DFT results

- tetragonal Ca2AuPd in P4/mmm, #123: HSE06 volume of the conventional unit cell (Z = 1) 93.10 Å³